Calculated properties

At the r2SCAN meta-GGA level, CuAs2O6 [C2/m] (at 600 K) shows a median speed (heat carriers along the worst direction) of 2.2 km/s and a median lifetime (heat carriers along the worst direction) of 5.5 ps.
According to r2SCAN meta-GGA, BaScO5As [No. 15] has a theoretical least direct gap of 3.62 eV.
According to r2SCAN+rVV10 shifted to the HSE06 gap, VBaCsSe4 [No. 11] has a theoretical onset above band gap of 0.16 eV, an onset of direct absorption at 10 per μm of 2.42 eV, a direct absorption at 589 nm of 2.0 per μm and an efficiency of an ideal solar cell 0.5 μm thick by direct absorption of 19.4 %.
According to r2SCAN meta-GGA, inverse spinel In2MgS4 [No. 74] has a formation energy of -1.05 eV/atom.